When CuFO2Sr2 in R-3m is calculated with r2SCAN, the highest polar longitudinal optical phonon frequency is 694 cm⁻¹.
We ran r2SCAN on Al2AuCu5 in Pbam and found that its unscreened plasma energy of the conduction electrons is 8.11 eV, its smallest principal Drude plasma energy ħω_p is 8.03 eV, its first (lowest) plasmon energy is 16.20 eV, its −ε_1/ε_2 at 633 nm is 1.5, its total solar absorptance of an opaque surface is 23 % and its visible light transmission (VLT) through a 10 nm film is 42 %.
We ran r2SCAN on La3ZnAlS7 in P63 (at 300 K) and found that its frequency ω at which the normalized cumulative κ_L reaches 50% is 37 cm⁻¹ and its frequency ω at which the normalized cumulative κ_L reaches 90% is 98 cm⁻¹.
When the neutral point defect V_S in InMo3S3 in P6_3/m (28-atom cell, from the pure elements) is calculated with MACE-MPA-0 (machine-learned potential), the ΔE_f is 3.1 eV.
We ran r2SCAN on CoIr3 in P-6m2 (remark: metallic, and in good metals electrons carry most of the heat) and found that its bulk/shear modulus ratio is 2.09, its P-wave velocity V_P is 5.24 km s⁻¹, its v_t is 2.83 km s⁻¹, its mean acoustic wave velocity is 3.16 km s⁻¹, its Θ_D is 395 K and its κ_min is 1.1 W/(m·K).
When NbRuZr2 in P4/mmm is calculated with r2SCAN, the Drude plasma energy ħΩ_p is 5.45 eV, the root-mean-square Fermi velocity is 4.88 ×10⁵ m/s, the ρ_0λ product is 8.52 ×10⁻¹⁶ Ω m², the lowest plasma frequency ω_p is 4.02 eV, the maximum Drude plasma frequency is 6.04 eV and the ρλ product along the best axis is 6.93 ×10⁻¹⁶ Ω m².
We ran HSE06 on C2PaPr in R-3m and found that its volume is 18 Å³ per atom.
When Ag9Ca2Sn in R-3m is calculated with r2SCAN, the volume is 21 Å³ per atom.